We ran PBEsol+DMFT on ScTiPd (space group P-62m) (on the lattice of ScTiNi) and found that its linear specific heat coefficient γ is 5.475 mJ/(mol K²). When LaMgPdZn2 (space group Imm2) is calculated with DFT (r2SCAN), the E_above_hull is 39 meV/atom, the E_coh is 3.03 eV atom⁻¹, the DOS(EF) is 0.60 per eV per atom, the Sommerfeld constant without mass enhancement is 7.00 mJ/(mol K²) and the crystal density is 6.46 g/cm3. When amorphous Ge32Si33Te35 (at.%) is calculated with r²SCAN+rVV10 (remark: a learned potential made the glass), the phonon entropy Sph (T = 300 K) is 4.29 k_B per atom and the energy of zero-point motion is 35.0 meV/atom. When NbWS3Se (space group P1) is calculated with PBEsol+DMFT, the linear specific heat coefficient γ is 5.940 mJ/(mol K²). When Zr2MnRh (space group Cmmm) is calculated with PBEsol+DMFT, the linear specific heat coefficient γ is 5.088 mJ/(mol K²). When TiAg2Al4 (space group R-3m) is calculated with PBEsol+DMFT, the linear specific heat coefficient γ is 7.196 mJ/(mol K²). When NaCa2N (space group P-3m1) is calculated with r²SCAN+rVV10, harmonic, the ω_upper/ω_lower of the lowest phonon gap (r2SCAN, 1 if none) is 1, the phonon zero-point energy computed with the r2SCAN functional is 39.2 meV/atom and the harmonic vibrational entropy at 298 K from r2SCAN is 118.8 J/(mol K). We ran DFT (r2SCAN) on YSc3C2Te2 (space group P3m1) and found that its E_above_hull is 48 meV/atom, its E_coh is 5.52 eV atom⁻¹, its DOS(EF) is 0.18 per eV per atom, its Sommerfeld constant without mass enhancement is 3.36 mJ/(mol K²), its crystal density is 5.41 g/cm3 and its formation energy with SOC is -1.018 eV atom⁻¹. We ran DFT (r2SCAN) on Mg7In3 (space group C2/m) and found that its E_above_hull is 9 meV/atom, its E_coh is 2.03 eV atom⁻¹, its DOS(EF) is 0.38 per eV per atom, its Sommerfeld constant without mass enhancement is 9.0 mJ/(mol K²) and its crystal density is 3.82 g/cm3. We ran DFT (r2SCAN) on Sc4Mg3Zr (space group P4/mmm) and found that its E_above_hull is 16 meV/atom, its E_coh is 3.39 eV atom⁻¹, its DOS(EF) is 0.85 per eV per atom, its Sommerfeld constant without mass enhancement is 16.08 mJ/(mol K²) and its crystal density is 3.02 g/cm3. As measured, CoFe2O4 (Fd-3m) has a heat capacity of 152.2 J/(mol K) (spinel, ceramic, 296.02 K). We ran r²SCAN+U on spinel CoFe2O4 and found that its heat capacity at 50 K and constant volume is 13.3 J/(mol K), its heat capacity at 100 K and constant volume is 47.6 J/(mol K), its heat capacity at 200 K and constant volume is 105.7 J/(mol K), its heat capacity at 298 K and constant volume is 135.1 J/(mol K), its heat capacity at 600 K and constant volume is 163.1 J/(mol K) and its heat capacity at 1000 K and constant volume is 170.1 J/(mol K). We ran PBEsol+DMFT on BaCa2LaNi (space group P4/mmm) and found that its linear specific heat coefficient γ is 9.515 mJ/(mol K²). When La2YTi (space group Pmmm) (on the lattice of La2YSc) is calculated with PBEsol+DMFT, the linear specific heat coefficient γ is 19.200 mJ/(mol K²). When CrUSe3 (space group Pnma) is calculated with DFT (r2SCAN), the heat capacity at 50 K and constant volume is 48.5 J/(mol K), the heat capacity at 100 K and constant volume is 91.0 J/(mol K), the heat capacity at 200 K and constant volume is 114.5 J/(mol K), the heat capacity at 298 K and constant volume is 120.0 J/(mol K), the heat capacity at 600 K and constant volume is 123.5 J/(mol K) and the heat capacity at 1000 K and constant volume is 124.5 J/(mol K). We ran PBEsol+DMFT on FeAl (space group Imma) (+3% biaxial strain in the (001) plane) and found that its linear specific heat coefficient γ is 35.66 mJ/(mol K²). We ran r²SCAN, harmonic, at constant volume on CsCl-type MgPd (space group Pm-3m) and found that its harmonic heat capacity CV at 298 K (r2SCAN) is 46.2 J/(mol K). When Sc6IrZn5 (space group Cmmm) is calculated with DFT (r2SCAN), the E_above_hull is 0.0 meV/atom, the E_coh is 3.77 eV atom⁻¹, the DOS(EF) is 0.56 per eV per atom, the Sommerfeld constant without mass enhancement is 15.7 mJ/(mol K²), the crystal density is 6.04 g/cm3 and the formation energy with SOC is -0.549 eV atom⁻¹. We ran DFT (r2SCAN) on Sc4In2O (space group I4/mmm) and found that its E_above_hull is 54 meV/atom, its E_coh is 4.65 eV atom⁻¹, its DOS(EF) is 0.19 per eV per atom, its Sommerfeld constant without mass enhancement is 3.15 mJ/(mol K²) and its crystal density is 4.93 g/cm3. When Cs2AgTaS4 (space group Fddd) is calculated with r²SCAN+rVV10, the heat capacity at 50 K and constant volume is 90.4 J/(mol K), the heat capacity at 100 K and constant volume is 134.4 J/(mol K), the heat capacity at 200 K and constant volume is 172.0 J/(mol K), the heat capacity at 298 K and constant volume is 184.8 J/(mol K), the heat capacity at 600 K and constant volume is 195.2 J/(mol K) and the heat capacity at 1000 K and constant volume is 198.4 J/(mol K). We ran PBEsol+DMFT on Co6NiSn2Si2 (space group P3m1) and found that its linear specific heat coefficient γ is 59.41 mJ/(mol K²). We ran r²SCAN, quasi-harmonic to first order, at constant pressure, with the electrons' part, if any on pyrochlore Pr2Zr2O7 and found that its Cp(300 K) from r2SCAN is 227 J/(mol K). We ran PBEsol+DMFT on Ti2WPt3 (space group P3m1) and found that its linear specific heat coefficient γ is 22.470 mJ/(mol K²). When amorphous Cu67Co22P11 is calculated with DFT (r2SCAN) (remark: a learned potential made the glass; the alloy has partly unmixed; some cells are partly ordered), the phonon entropy Sph (T = 300 K) is 3.91 k_B per atom and the energy of zero-point motion is 33.9 meV/atom. When amorphous Al2O3–HfO2–TiO2 (31.6 mol% Al2O3, 43.4 mol% HfO2, 25 mol% TiO2) is calculated with r²SCAN+rVV10 (remark: a learned potential made the glass), the phonon entropy Sph (T = 300 K) is 1.97 k_B per atom and the energy of zero-point motion is 79.7 meV/atom. When Ni4Cu3 (space group I4/mmm) is calculated with PBEsol+DMFT, the linear specific heat coefficient γ is 63.035 mJ/(mol K²). We ran DFT (r2SCAN) on Mg2PtSi2 (space group P4/mbm) and found that its E_above_hull is 28 meV/atom, its E_coh is 4.19 eV atom⁻¹, its DOS(EF) is 0.30 per eV per atom, its Sommerfeld constant without mass enhancement is 3.50 mJ/(mol K²), its crystal density is 5.96 g/cm3 and its formation energy with SOC is -0.501 eV atom⁻¹. When Y2NbIr4Ga3 (space group P-4m2) is calculated with DFT (r2SCAN), the E_above_hull is 56 meV/atom, the E_coh is 5.94 eV atom⁻¹, the DOS(EF) is 0.62 per eV per atom, the Sommerfeld constant without mass enhancement is 14.6 mJ/(mol K²), the crystal density is 11.25 g/cm3 and the formation energy with SOC is -0.770 eV atom⁻¹. When Sr2LaNp3N8 (space group Cm) is calculated with DFT (r2SCAN), the E_above_hull is 62 meV/atom, the E_coh is 5.54 eV atom⁻¹, the DOS(EF) is 0.07 per eV per atom, the Sommerfeld constant without mass enhancement is 2.4 mJ/(mol K²), the crystal density is 7.69 g/cm3 and the formation energy with SOC is -1.377 eV atom⁻¹. We ran DFT (r2SCAN) on La2Cu7Al (space group P-4m2) and found that its E_above_hull is 65 meV/atom, its E_coh is 4.04 eV atom⁻¹, its DOS(EF) is 0.50 per eV per atom, its Sommerfeld constant without mass enhancement is 11.8 mJ/(mol K²) and its crystal density is 7.16 g/cm3. We ran DFT (r2SCAN) on HfRhPtIn (space group F-43m) and found that its E_above_hull is 72 meV/atom, its E_coh is 5.82 eV atom⁻¹, its DOS(EF) is 0.51 per eV per atom, its Sommerfeld constant without mass enhancement is 4.80 mJ/(mol K²), its crystal density is 14.23 g/cm3 and its formation energy with SOC is -0.843 eV atom⁻¹. We ran PBEsol+DMFT on CoSn4 (space group Ccce) and found that its linear specific heat coefficient γ is 5.525 mJ/(mol K²). We ran PBEsol+DMFT on MgYCoCu3 (space group R3m) and found that its linear specific heat coefficient γ is 13.254 mJ/(mol K²).